{"compound": "Si", "system": "Se_Si-Se_Si complex", "method": "HSE06 hybrid DFT", "remark": "shallow levels aren't counted", "upper limit of the stable charge-state range [e]": 2, "lowest stable net charge [e]": 0}
{"compound": "GaP", "system": "Vac_P-Vac_Ga complex", "method": "HSE06 hybrid DFT", "remark": "shallow levels aren't counted", "upper limit of the stable charge-state range [e]": 2}
{"compound": "low quartz (O₂Si)", "system": "B_Si-B_Si complex", "method": "HSE06 hybrid DFT", "remark": "the host may rearrange around B_Si–B_Si(0); shallow levels aren't counted", "upper limit of the stable charge-state range [e]": 0}
{"compound": "beta-N₄Si₃", "system": "Oᵢ-P_Si complex", "method": "HSE06 hybrid DFT", "remark": "shallow levels aren't counted", "upper limit of the stable charge-state range [e]": 1}